Computed values

| Crystal | Symmetry | Theory | Modulus of rigidity (G) [GPa] | Young's modulus [GPa] | Poisson's ratio ν | ρ [g/cm3] | Hydrostatic bulk modulus [GPa] | Universal anisotropy index (5G_V/G_R + K_V/K_R − 6) |
|---|---|---|---|---|---|---|---|---|
| barium silver chromium selenide BaAgCrSe3 | P2_1/m | r²SCAN | 25.3 | 65.1 | 0.29 | 6.10 | 50.5 | 0.99 |